DFT results

At the r2SCAN level, Sc₃CoAl₃Ge₂ (P6̄2m) shows a ρ × λ (worst axis) of 30.6 ×10⁻¹⁶ Ω m².